DFT results

With PET-OMat-S (machine-learned potential), we obtain for rhombohedral AlBAs2 (R3m) a volume of the unit cell (hexagonal axes) of 224.8 Å³, a number of atoms in the cell of 12 and a volume per atom of 18.74 Å³.